{"formula": "spinel CdCr2O4", "xc": "PBE", "unit cell volume (Z = 8) [Å³]": 652.4}